Simulation summary

At the DFT-PBEsol level, orthorhombic Sn$_{2}$GaCuO$_{6}$ (space group #25) shows a cell volume V of 119.0 Å³ and a number of atoms in the cell of 10. At the Stillinger-Weber (force field) level, Zn4SeS3 (space group P-43m) shows a cell volume V of 166.5 Å³ and a number of atoms in the cell of 8. According to PET-OMAD-S (machine-learned potential), triclinic AuPd$_{3}$Lu (space group #1) has a cell volume V of 83.16 Å³ and a number of formula units Z of 1. At the PET-OMAD-S+D3(BJ) (machine-learned potential) level, hexagonal GaInS$_{2}$ (space group #186) shows a cell volume V of 178.8 Å³, a number of atoms in the cell of 8 and a volume per atom of 22.35 Å³. According to DFT (r2SCAN), La2Pt2PAsO2 (space group P4mm) has a cell volume V (8 atoms) of 147.2 Å³. According to optB88-vdW, monoclinic Hg$_{4}$CdSe$_{2}$STe$_{2}$ (space group #8) has a cell volume V of 637.7 Å³, a number of atoms in the cell of 20 and a volume per atom of 31.89 Å³. At the HSE06+D3(BJ) level, C8H6S2 (space group P21/c) shows a cell volume V of 367.9 Å³ and a number of atoms in the cell of 32. At the vdW-DF-cx level, tetragonal NiHf$_{2}$ (space group #140) shows a cell volume V (Z = 4) of 208.9 Å³.